Calculated properties

## NbRhCu4 [F-43m], at 3 GPa
DFT-PBEsol results
lowest q = 0 optical phonon frequency ν_opt (minus sign if imaginary): 100.8 cm⁻¹

## SrSnO3 [Imma], +2.25% shear strain between [010] and [100]
DFT-r2SCAN results
lowest q = 0 optical phonon frequency ν_opt (minus sign if imaginary): 58.59 cm⁻¹
average ε_∞: 3.972
n_∞ (orientational average): 1.993